[DFT (r2SCAN)] tetragonal InCuAuPt (#119): density of electronic states g(E) within roughly 0.4 eV on either side of the Fermi level = 0.297 states/eV per atom
[DFT (r2SCAN)] tetragonal Zn2V3 (#139), (103) surface plane, top layer V, then Zn, V and Zn: direction-averaged surface stress (tensile positive) = 1.1 N/m